Calculated properties

Crystal  Space group  Method  Remark  Result
Ca2N2Cl  C2/c  r2SCAN  -  energy above hull 66 meV/atom; cohesive energy 4.41 eV/atom; states at Fermi level 0.25 per eV per atom; unenhanced Sommerfeld coefficient 2.95 mJ/(mol K²); density 2.82 g/cm³
Sc2WAl3  P63/mmc  r2SCAN  -  energy above hull 79 meV/atom; cohesive energy 4.81 eV/atom; states at Fermi level 0.48 per eV per atom; unenhanced Sommerfeld coefficient 6.84 mJ/(mol K²); density 5.40 g/cm³; formation energy with spin-orbit coupling -0.340 eV/atom
Sc5Pd2  Cccm  r2SCAN  -  energy above hull 40 meV/atom; cohesive energy 4.58 eV/atom; states at Fermi level 0.79 per eV per atom; unenhanced Sommerfeld coefficient 13.02 mJ/(mol K²); density 4.99 g/cm³
MoNiPt₂  I4/mmm, no. 139  r2SCAN  -  energy above hull 35 meV/atom; cohesive energy 5.67 eV/atom; states at Fermi level 0.69 per eV per atom; unenhanced Sommerfeld coefficient 6.48 mJ/(mol K²); density 16.1 g/cm³; formation energy with spin-orbit coupling -0.249 eV/atom
Ag₂Ge₂Pr  I4/mmm, no. 139  r2SCAN  -  energy above hull 0.0 meV/atom; states at Fermi level 0.22 per eV per atom; unenhanced Sommerfeld coefficient 2.55 mJ/(mol K²); density 8.13 g/cm³
BaNi3Sb2  C2/m  r2SCAN  -  energy above hull 63 meV/atom; cohesive energy 3.95 eV/atom; states at Fermi level 0.60 per eV per atom; unenhanced Sommerfeld coefficient 8.52 mJ/(mol K²); density 7.33 g/cm³; formation energy with spin-orbit coupling -0.436 eV/atom
Pd₂ScZr  Fm3̄m, no. 225  r2SCAN  -  energy above hull 56 meV/atom; cohesive energy 5.22 eV/atom; states at Fermi level 0.81 per eV per atom; unenhanced Sommerfeld coefficient 7.64 mJ/(mol K²); density 7.93 g/cm³
PdV₄  Fmmm, no. 69  r2SCAN  -  energy above hull 48 meV/atom; cohesive energy 4.65 eV/atom; states at Fermi level 1.11 per eV per atom; unenhanced Sommerfeld coefficient 13.05 mJ/(mol K²); density 7.60 g/cm³
AuMg₄Pt₃  R3̄m, no. 166  r2SCAN  -  energy above hull 33 meV/atom; cohesive energy 4.22 eV/atom; states at Fermi level 0.32 per eV per atom; unenhanced Sommerfeld coefficient 6.08 mJ/(mol K²); density 11.44 g/cm³; formation energy with spin-orbit coupling -0.770 eV/atom
CeCo₃Pu₄  P4/mbm, no. 127  r2SCAN  -  energy above hull 92 meV/atom; cohesive energy 3.87 eV/atom; states at Fermi level 1.11 per eV per atom; unenhanced Sommerfeld coefficient 20.88 mJ/(mol K²); density 13.26 g/cm³; formation energy with spin-orbit coupling -0.003 eV/atom
AlCu₂Hf₂InRh₂  P4̄m2, no. 115  r2SCAN  -  energy above hull 65 meV/atom; cohesive energy 5.26 eV/atom; states at Fermi level 0.55 per eV per atom; unenhanced Sommerfeld coefficient 10.40 mJ/(mol K²); density 10.91 g/cm³; formation energy with spin-orbit coupling -0.589 eV/atom
Al₃MgPd₁₂  P4/mmm, no. 123  r2SCAN  -  energy above hull 40 meV/atom; cohesive energy 4.42 eV/atom; states at Fermi level 0.78 per eV per atom; unenhanced Sommerfeld coefficient 29.4 mJ/(mol K²); density 9.77 g/cm³
GeIrNd  Pnma, no. 62  r2SCAN  4f levels left out  energy above hull 11 meV/atom; states at Fermi level 0.56 per eV per atom; unenhanced Sommerfeld coefficient 3.96 mJ/(mol K²); density 11.29 g/cm³; formation energy with spin-orbit coupling -0.904 eV/atom
Ti7Te12  P-1  r2SCAN+rVV10  -  energy above hull 25 meV/atom; cohesive energy 4.22 eV/atom; states at Fermi level 0.46 per eV per atom; unenhanced Sommerfeld coefficient 20.3 mJ/(mol K²); density 6.17 g/cm³; formation energy with spin-orbit coupling -0.825 eV/atom
V2Mn2Ga  Pm  r2SCAN  -  energy above hull 29 meV/atom; cohesive energy 3.99 eV/atom; states at Fermi level 0.17 per eV per atom; unenhanced Sommerfeld coefficient 2.00 mJ/(mol K²); density 6.89 g/cm³
CeZn₅  P6/mmm, no. 191  r2SCAN  -  energy above hull 0.0 meV/atom; cohesive energy 2.21 eV/atom; states at Fermi level 0.40 per eV per atom; unenhanced Sommerfeld coefficient 5.70 mJ/(mol K²); density 7.41 g/cm³